Simulation summary

Na6H2Cl3F (Cm) by r2SCAN+D3(BJ) (remark: doubtful: it includes the strain energy of another functional's geometry) => ΔH_mix relative to Na3HF2 (P-3m1) and Na3HCl2 (P-3m1) 33.58 meV/atom